Computed values

With revPBE+D3, we obtain for YbAgGe in P-62m a conventional cell volume of 178.3 Å³, a number of atoms in the cell of 9 and a volume per atom of 19.81 Å³.

With r2SCAN, we obtain for Ir6Ge in P4/mmm a conventional cell volume of 104.9 Å³ and a number of atoms in the cell of 7.

Calculations on cubic antiperovskite Ba$_{3}$NAs with WC yield a cell volume (5 atoms) of 154.7 Å³.

With r2SCAN, we obtain for tetragonal Ti$_{2}$Ta$_{18}$Hg$_{3}$Cd in P4mm, #99 a conventional cell volume of 441.6 Å³ and a number of formula units Z of 1.

With PBEsol, we obtain for tetragonal CrNi$_{2}$Pd in P4/mmm, #123 a conventional cell volume of 47.51 Å³, a number of formula units Z of 1 and a volume per atom of 11.88 Å³.

With r2SCAN, we obtain for tetragonal GeO$_{2}$ (germanium dioxide) in I4/m, #87 a unit-cell volume of 734.4 Å³, a number of atoms in the cell of 72 and a volume per atom of 10.20 Å³.

Calculations on monoclinic Rb$_{3}$NiO$_{2}$(O$_{2}$)$_{2}$ in C2/c, #15 with r2SCAN+U yield a volume of the unit cell of 802.8 Å³ and a number of atoms in the cell of 40.

Calculations on LuGa2AlSe6 in R3 with PBEsol yield a unit cell volume (hexagonal axes, Z = 3) of 674.1 Å³.

With PBE, we obtain for cubic TaCo$_{2}$Ag in Fm$\bar{3}$m, #225 a volume of the unit cell of 219.5 Å³, a number of atoms in the cell of 16 and a volume per atom of 13.72 Å³.

With PBEsol, we obtain for cubic LiYNiSi in F$\bar{4}$3m, #216 a unit cell volume of 233.9 Å³ and a number of atoms in the cell of 16.

With r2SCAN, we obtain for tetragonal Li$_{2}$MnInO$_{4}$ in P4/mmm, #123 a unit cell volume of 76.16 Å³, a number of formula units Z of 1 and a volume per atom of 9.520 Å³.

With r2SCAN+rVV10, we obtain for tetragonal CsRh$_{4}$Pd$_{6}$Zn$_{4}$As$_{4}$ in I4/mmm, #139 a unit-cell volume of 647.9 Å³, a number of formula units Z of 2 and a volume per atom of 17.05 Å³.

With PBEsol, we obtain for HFeSe2 in P-1 a conventional cell volume of 127.8 Å³, a number of atoms in the cell of 8 and a volume per atom of 15.97 Å³.

With r2SCAN, we obtain for tetragonal Sr$_{2}$Rh$_{7}$P$_{6}$ in P$\bar{4}$2$_{1}$m, #113 a volume of the unit cell of 507.3 Å³ and a number of atoms in the cell of 30.

With r2SCAN, we obtain for tetragonal CuZn$_{2}$GaTe$_{4}$ in I$\bar{4}$2m, #121 a cell volume of 446.9 Å³ and a number of formula units Z of 2.

Calculations on monoclinic In$_{4}$Te$_{5}$S in Cm, #8 with PBEsol yield a unit cell volume of 678.3 Å³ and a number of formula units Z of 2.

Calculations on B2 TiRu in Pm$\bar{3}$m, #221 with PET-OMATPES (a learned potential that was trained on r2SCAN), at its own relaxed structure and not DFT's yield a unit cell volume (Z = 1) of 28.90 Å³.

Calculations on hexagonal CaNiAs in P$\bar{6}$m2, #187 with r2SCAN yield a unit cell volume (3 atoms) of 57.93 Å³.

With LDA, we obtain for cubic K$_{2}$RbBi in Fm$\bar{3}$m, #225 a unit cell volume of 595.6 Å³, a number of formula units Z of 4 and a volume per atom of 37.22 Å³.

Calculations on monoclinic WC (tungsten carbide) in P2$_{1}$/m, #11 with PBEsol yield a conventional cell volume of 43.87 Å³ and a number of formula units Z of 2.

With PBEsol, we obtain for monoclinic SnGe$_{2}$Si$_{3}$N$_{8}$ in C2, #5 a volume of the unit cell of 308.1 Å³, a number of formula units Z of 2 and a volume per atom of 11.00 Å³.

Calculations on Cs2KIrF6 in Fm-3m with PBEsol yield a unit cell volume of 741.9 Å³ and a number of formula units Z of 4.

With r2SCAN, we obtain for tetragonal W$_{17}$InAs$_{2}$ in P4/mmm, #123 a conventional cell volume (Z = 1) of 332.2 Å³ and a volume per atom of 16.61 Å³.

Calculations on trigonal SrCrF$_{6}$ in P312, #149 with HSE06 yield a unit cell volume of 126.4 Å³ and a number of atoms in the cell of 8.